First-principles data

When amorphous BC:H (7 at.% B, 74 at.% C and 19 at.% H, mass density 2.886 g cm⁻³) is calculated with r²SCAN+rVV10 (remark: a learned potential made the glass; the glass is under strong stress), the pressure P is 22.1 GPa.

We ran r²SCAN+rVV10 on amorphous Si72N28 at 2.377 g/cm³ (remark: a learned potential made the glass) and found that its pressure P is -3.1 GPa.

We ran r²SCAN+rVV10 on amorphous BC:H (11 at.% B, 49 at.% C and 40 at.% H, mass density 1.410 g cm⁻³) (remark: a learned potential made the glass) and found that its pressure P is 0.4 GPa.